Simulation summary

crystal & space group & system & theory & remark & result \\
\hline
AgCuF4 & I4/mcm & - & r2SCAN+U & - & shortest Cu–F distance 1.88 Å; shortest Ag–F distance 2.34 Å \\
Bi2WO6 & Pca21 & temperature: 300 & r2SCAN meta-GGA & - & c-axis phonon thermal conductivity κph at T = 300 K (Boltzmann transport equation, r²SCAN meta-GGA) 2.39 W/m-K \\
MoTa2Zr2C5 & Imm2 & Ge_{C} (site 2 of 5), sublattice concentration 1/15 & PET-MAD-S 1.6 (machine-learned potential) & - & energy of substitution 2.12 eV \\
C8H12Br2O4 & P21/c & Br vacancy & HSE06 hybrid DFT & - & (1+/0) defect level above the top of the valence band 2.01 eV; (1+/0) defect level below the bottom of the conduction band 3.67 eV; (0/1-) defect level above the top of the valence band 4.45 eV; (0/1-) defect level below the bottom of the conduction band 1.23 eV \\
Eu3B2O6 & C2/c & - & r2SCAN and HSE06 & - & band center of the strongest IR absorption 1206 cm^-1; integrated intensity of the strongest infrared absorption band 1989 km/mol; sum of IR intensities 8245 km/mol; maximum polar-mode LO frequency ωLO 1334 cm^-1 \\
Be5Rh6As & Cmmm & - & r2SCAN meta-GGA & - & formation energy from the elements -0.65 eV atom⁻¹ \\
Pd3Co5 (11-20) surface & P3m1 & 5.2 Å slab & HSE06 hybrid DFT & doubtful: the run may have ended in a false, metastable or unconverged electronic or spin state & magnetic moment per atom 1.42 μ_B/atom \\
AgNiFeF6 & P-31c & - & r2SCAN+U and HSE06 & - & ion-clamped dielectric constant 2.49; vibrational part of the static dielectric constant 3.61; refractive index n 1.58; birefringence Δn 0.056; reflectance in the transparent region below the gap 0.050; electronic polarizability volume 9.72 Å³ per formula unit \\